* Cu2Au7Al2 in C2/m: r2SCAN ρλ figure of merit along the worst transport axis 15.5 ×10⁻¹⁶ Ω m²
* Y2Ni15Ga2 in R-3m: r2SCAN ρλ figure of merit along the worst transport axis 17.6 ×10⁻¹⁶ Ω m², charge-current spin polarization Pj 50 %
* Ta6Mo5Fe intermetallic in Immm, No. 71: r2SCAN ρλ figure of merit along the worst transport axis 13.9 ×10⁻¹⁶ Ω m²
* TiMoGe in Pnma: r2SCAN ρλ figure of merit along the worst transport axis 22.8 ×10⁻¹⁶ Ω m²
* Ba2RhPdBi4 intermetallic in Amm2, No. 38: r2SCAN+rVV10 ρλ figure of merit along the worst transport axis 61.5 ×10⁻¹⁶ Ω m²
* SrYMg2 intermetallic in P4/mmm, No. 123: r2SCAN ρλ figure of merit along the worst transport axis 24.9 ×10⁻¹⁶ Ω m², charge-current spin polarization Pj -12 %
* CaY2Ag2Al7 intermetallic in R-3m, No. 166: r2SCAN ρλ figure of merit along the worst transport axis 28.8 ×10⁻¹⁶ Ω m²
* NbIrZn intermetallic in Cmcm, No. 63: r2SCAN ρλ figure of merit along the worst transport axis 16.4 ×10⁻¹⁶ Ω m²
* Ba3Au4 intermetallic in R-3, No. 148: r2SCAN ρλ figure of merit along the worst transport axis 32.4 ×10⁻¹⁶ Ω m²
* V2Co3Pt intermetallic in Cmmm, No. 65: r2SCAN ρλ figure of merit along the worst transport axis 23.8 ×10⁻¹⁶ Ω m²
* AgCu2SnTe4 (silver copper tin telluride) in I-42m, No. 121: r2SCAN+rVV10 ρλ figure of merit along the worst transport axis 28.0 ×10⁻¹⁶ Ω m²
* Ag5Al2 in C2/m: r2SCAN ρλ figure of merit along the worst transport axis 10.6 ×10⁻¹⁶ Ω m²
* Sc3RhInGa2Ge2 in Amm2: r2SCAN ρλ figure of merit along the worst transport axis 33.8 ×10⁻¹⁶ Ω m²
* Hf3MoAl8 intermetallic in R3m, No. 160: r2SCAN ρλ figure of merit along the worst transport axis 22.5 ×10⁻¹⁶ Ω m²
* Zr3PtCu2Al3 intermetallic in P-62m, No. 189: r2SCAN ρλ figure of merit along the worst transport axis 37.9 ×10⁻¹⁶ Ω m²
* Hf2PdPt5 intermetallic in Pbam, No. 55: r2SCAN ρλ figure of merit along the worst transport axis 75.0 ×10⁻¹⁶ Ω m²